DFT results

r2SCAN with HSE06 band edges gives Al on Si's site in ZrSi2O6 (C2/c) (remark: further charges may be stable) a unpaired electrons (charge 0) of 1 and a unpaired electrons (charge -1) of 0.00.
r2SCAN with HSE06 band edges predicts that N_O in magnesium platinum oxide MgPt3O6 (Cmmm) (frac. coords [0.21, 0.37, 0], Wyckoff 8p) has a unpaired electrons (charge 0) of 1 and a unpaired electrons (charge -1) of 0.00.
r2SCAN+rVV10 with HSE06 band edges gives Cu_Al in ordered CuAlTe1.5Se0.5 (C2) (remark: further charges may be stable) a unpaired electrons (charge -1) of 1 and a unpaired electrons (charge -2) of 0.00.
r2SCAN with HSE06 band edges gives Vac_O in ilmenite-type CuVO3 (R-3) (remark: further charges may be stable) a unpaired electrons (charge +2) of 0.00 and a unpaired electrons (charge +1) of 1.
r2SCAN with HSE06 band edges predicts that V_Rh in bismuth rhodium sulfide BiRhS (P2_13) (remark: further charges may be stable) has a unpaired electrons (charge +1) of 2, a unpaired electrons (charge -1) of 0.00, a unpaired electrons (charge -2) of 1 and a unpaired electrons (charge -3) of 0.00.
r2SCAN with HSE06 band edges gives Co_Sn in kiddcreekite (Cu6SnWS8) (remark: further charges may be stable) a unpaired electrons (charge +1) of 0.00, a unpaired electrons (charge 0) of 1, a unpaired electrons (charge -1) of 2 and a unpaired electrons (charge -2) of 3.
r2SCAN with HSE06 band edges gives Pb on Bi's site in KBi2CuS4 (Cmc21) (site 4a at 0 0.35 0.21) (remark: further charges may be stable) a unpaired electrons (charge 0) of 1 and a unpaired electrons (charge -1) of 0.00.
r2SCAN with HSE06 band edges predicts that Si_Al in Al11O15N (P1) (Wyck. 1a, frac. coords. 0.52 0.24 0.86) has a unpaired electrons (charge +1) of 0.00, a unpaired electrons (charge 0) of 1 and a unpaired electrons (charge -1) of 0.00.
r2SCAN with HSE06 band edges predicts that Eu_Ca in titanite-type CaGe2O5 (C2/c) has a unpaired electrons (charge +1) of 6 and a unpaired electrons (charge 0) of 7.
r2SCAN+rVV10 with HSE06 band edges gives In_i in scandium indium telluride ScInTe3 (Cmc2_1) (remark: further charges may be stable) a unpaired electrons (charge +2) of 1 and a unpaired electrons (charge +1) of 0.00.
r2SCAN+rVV10 with HSE06 band edges predicts that V_Se in GeSe2 (Fdd2) (on the 16b lattice site at 0.05, 0.07, 0.21) (remark: further charges may be stable; From another starting structure this defect rearranged the whole cell, so a lower form exists, its energies are upper limits, and its levels may be wrong) has a unpaired electrons (charge +2) of 0.00, a unpaired electrons (charge 0) of 0.00, a unpaired electrons (charge -1) of 1 and a unpaired electrons (charge -2) of 0.00.
r2SCAN with HSE06 band edges predicts that Mn on Ga's site in wurtzite GaP (P63mc) has a unpaired electrons (charge 0) of 4 and a unpaired electrons (charge -1) of 5.
r2SCAN with HSE06 band edges predicts that N_O in AlSnSbO6 (P-31c) (remark: further charges may be stable) has a unpaired electrons (charge +2) of 1, a unpaired electrons (charge 0) of 1 and a unpaired electrons (charge -1) of 0.00.
r2SCAN with HSE06 band edges predicts that W_i in vanadium tungsten oxide V2WO8 (Cm) (remark: further charges may be stable) has a unpaired electrons (charge +6) of 0.00 and a unpaired electrons (charge +5) of 1.
r2SCAN+rVV10 with HSE06 band edges predicts that As_i in Sr4As2O (I4/mmm) has a unpaired electrons (charge +1) of 0.00, a unpaired electrons (charge 0) of 1 and a unpaired electrons (charge -1) of 0.00.
r2SCAN with HSE06 band edges predicts that Si_Al in ordered Ga0.5Al1.5O3 (R-3) (direct coordinates 0 0 0.32, Wyckoff symbol 6c) has a unpaired electrons (charge +1) of 0.00, a unpaired electrons (charge 0) of 1 and a unpaired electrons (charge -1) of 0.00.
r2SCAN+rVV10 with HSE06 band edges gives In on Sn's site in SnSiSe3 (P21/c) a unpaired electrons (charge +1) of 0.00, a unpaired electrons (charge 0) of 1 and a unpaired electrons (charge -1) of 0.00.
r2SCAN with HSE06 band edges gives Sb_Ge in ordered ZnGe0.5Si0.5P2 (I-4) a unpaired electrons (charge +1) of 0.00, a unpaired electrons (charge 0) of 1 and a unpaired electrons (charge -1) of 0.00.
r2SCAN with HSE06 band edges predicts that N_i in β-SrCN2 has a unpaired electrons (charge +1) of 2, a unpaired electrons (charge 0) of 1, a unpaired electrons (charge -1) of 0.00 and a unpaired electrons (charge -2) of 1.
r2SCAN with HSE06 band edges gives V_Ga in ordered In1.75Ga0.25O3 (C2/c) a unpaired electrons (charge +2) of 1, a unpaired electrons (charge +1) of 2, a unpaired electrons (charge -2) of 1 and a unpaired electrons (charge -3) of 0.00.
r2SCAN+rVV10 with HSE06 band edges gives Si on As's site in Sr3SnAs4 (Pnma) (site 8d at 0.13 0.53 0.96) a unpaired electrons (charge +1) of 0.00, a unpaired electrons (charge 0) of 1 and a unpaired electrons (charge -1) of 0.00.
r2SCAN with HSE06 band edges gives Ge on P's site in α-ZnP2 (P43212) (site 8b at 0.18 0.7 0.44) a unpaired electrons (charge +1) of 0.00, a unpaired electrons (charge 0) of 1 and a unpaired electrons (charge -1) of 0.00.
r2SCAN with HSE06 band edges gives B_i in gamma-LiBO2 (remark: further charges may be stable) a unpaired electrons (charge +3) of 0.00, a unpaired electrons (charge +1) of 0.00, a unpaired electrons (charge -1) of 0.00 and a unpaired electrons (charge -3) of 0.00.
r2SCAN with HSE06 band edges predicts that Mg_Li in lithium niobium oxide Li8Nb2O9 (P-1) (Wyckoff site 2i, x = 0.29, y = 0.63, z = 0.05) (remark: further charges may be stable) has a unpaired electrons (charge +1) of 0.00 and a unpaired electrons (charge 0) of 1.